Computed values

According to r²SCAN+rVV10, C5H5O2N3 (P21/m) has a hole effective mass at 6 degrees from the crystallographic c direction of 2.2 m₀, a b-axis hole mass mh,b of 3.5 m₀ and a hole effective mass at 6° from the a* axis of 7.6 m₀.
At the r²SCAN+rVV10 level, In2UCl4F2 (C2/m) shows a hole effective mass at 28 degrees from the crystallographic c direction of 23 m₀ and a b-axis hole mass mh,b of 25 m₀.
At the r²SCAN+rVV10 level, K₃GaTe₃ (P2₁/c) shows a hole effective mass at 4 degrees from the crystallographic c direction of 1.4 m₀, a b-axis hole mass mh,b of 2.0 m₀ and a hole effective mass at 4° from the a* axis of 8.1 m₀.
According to r2SCAN meta-GGA, AcTcO₄F₂ (P1) has an effective hole mass 8° away from the [11̄0] direction of 3.6 m₀, a hole mass 10° off the ab-plane normal of 11 m₀ and an effective hole mass 7° away from the [110] direction of 30 m₀.